Calculations on Au3 Cs1 P2 Tl2 (space group R$\bar{3}$m) with r2SCAN+rVV10 yield a ΔE$_f$ of -0.23 eV atom⁻¹.
With optB86b-vdW, we obtain for wolframite InTaO4 (space group P2/c) a ΔE$_f$ of -2.52 eV atom⁻¹.
Calculations on RbSnCl3 (space group Pnma) with r2SCAN+rVV10 yield a ΔE$_f$ of -1.66 eV atom⁻¹.
Calculations on Ag2 C1 O3 (space group P6$_3$/mmc) with PBE yield a ΔE$_f$ of -0.65 eV atom⁻¹. Experimentally, Ag2 C1 O3 (P21/m) has a formation enthalpy of -120.9 kcal/mol (298 K).
Calculations on N2 Na1 Nb1 (space group R$\bar{3}$m) with HSE06 yield a ΔE$_f$ of -0.84 eV atom⁻¹.
Calculations on GaAlAs2 (space group R-3m) with r2SCAN yield a ΔE$_f$ of -0.14 eV atom⁻¹.
With r2SCAN+rVV10, we obtain for Cu(OH)F (space group Cc) a ΔE$_f$ of -1.27 eV atom⁻¹.
With r2SCAN+rVV10, we obtain for Bi4 Na3 Nd1 (space group P4/mmm) a ΔE$_f$ of -0.56 eV atom⁻¹.
Calculations on C2 Si1 Zr1 (space group R3m) with SCAN (remark: doubtful: it includes the strain energy of another functional's geometry) yield a ΔE$_f$ of -0.08 eV atom⁻¹.
Calculations on Sc2CrBe3 (space group P63/mmc) (no spin) with r2SCAN yield a ΔE$_f$ of 0.12 eV atom⁻¹.
With SevenNet-0 (machine-learned potential), we obtain for Pd4 S3 Se5 (space group R3) a ΔE$_f$ of -0.25 eV atom⁻¹.
With r2SCAN+rVV10, we obtain for C1 Hf2 Tl2 (space group P$\bar{3}$m1) a ΔE$_f$ of -0.47 eV atom⁻¹.
Calculations on C1 In7 Nb2 (space group R$\bar{3}$m) with r2SCAN yield a ΔE$_f$ of -0.20 eV atom⁻¹.
With PBEsol, we obtain for Al1 Ga1 Sb2 (space group R$\bar{3}$m) a ΔE$_f$ of 0.03 eV atom⁻¹.
With r2SCAN, we obtain for CuMn2O4 (space group C2/m) a ΔE$_f$ of -1.71 eV atom⁻¹.
Calculations on Li2 N3 Na1 O6 (space group Imm2) with PBEsol (remark: doubtful: it includes the strain energy of another functional's geometry) yield a ΔE$_f$ of -0.96 eV atom⁻¹.
Calculations on Br2 Pb1 (space group P321) with r2SCAN yield a ΔE$_f$ of -1.03 eV atom⁻¹. Experiment gives Br2 Pb1 (orthorhombic, Pnma) a formation enthalpy of -278.7 kJ/mol (298 K).
Calculations on Hg2 Li1 Zn1 (space group Cmcm) with r2SCAN yield a ΔE$_f$ of -0.17 eV atom⁻¹.
With PBEsol+D3(BJ), we obtain for Al3 N1 P2 (space group P3m1) (remark: doubtful: it includes the strain energy of another functional's geometry) a ΔE$_f$ of -0.55 eV atom⁻¹.
Calculations on Al1 Co4 Fe3 (space group R$\bar{3}$m) with r2SCAN yield a ΔE$_f$ of -0.31 eV atom⁻¹.
Calculations on Bi1 Hf1 K1 S4 (space group Pmm2) with r2SCAN yield a ΔE$_f$ of -1.31 eV atom⁻¹.
Calculations on I6 Pb1 Pt2 (space group I4/mcm) with r2SCAN+rVV10 yield a ΔE$_f$ of -0.27 eV atom⁻¹.
With PBE, we obtain for Co3IrBe4 (space group Cmmm) a ΔE$_f$ of -0.36 eV atom⁻¹.
With r2SCAN, we obtain for B5 Ir3 Ta2 (space group Imm2) a ΔE$_f$ of -0.53 eV atom⁻¹.
Calculations on B1 Ga1 P2 (space group P3m1) with PBE (remark: doubtful: it includes the strain energy of another functional's geometry) yield a ΔE$_f$ of -0.13 eV atom⁻¹.
With r2SCANh, we obtain for F2 Hf1 O1 (space group Pnma) a ΔE$_f$ of -3.95 eV atom⁻¹.
With LDA, we obtain for ZnCu2Ge (space group Fm-3m) a ΔE$_f$ of 0.08 eV atom⁻¹.
With r2SCAN+rVV10, we obtain for K2PtH4 (space group I4/mmm) (no spin) a ΔE$_f$ of -0.47 eV atom⁻¹.
With r2SCAN, we obtain for Tl2AgSbSe4 (space group R3m) a ΔE$_f$ of -0.30 eV atom⁻¹.
Calculations on Cl2 O2 Rb2 Th1 (space group I4/mmm) with HSE06 yield a ΔE$_f$ of -2.65 eV atom⁻¹.
With r2SCAN, we obtain for Co9P (space group C2/m) a ΔE$_f$ of -0.05 eV atom⁻¹.
Calculations on Ba2 Cl1 Cu1 O2 (space group R$\bar{3}$m) with r2SCANh yield a ΔE$_f$ of -2.38 eV atom⁻¹.